Calculated properties

| formula | space group | method | result |
|---|---|---|---|
| HgCdTe2 | Cm | r²SCAN+rVV10 and r²SCAN | C11 64.8 GPa; C12 30.9 GPa; C13 34.7 GPa; C22 60.8 GPa; C23 35.1 GPa; C33 57.9 GPa |
| GeV2O6 | P-1, triclinic | r²SCAN+U | C24 14.0 GPa; C25 12.5 GPa; C26 -22.4 GPa; C34 58.6 GPa; C35 24.2 GPa; C36 -12.2 GPa |
| FeV3O8 | P-1, triclinic | r²SCAN+U | C45 -13.2 GPa; C46 -2.4 GPa; C56 -4.3 GPa |
| Be3Mn4Si3O12Te | P-43n, cubic | r²SCAN+U | C11 167 GPa; C12 96.7 GPa; C44 54.4 GPa |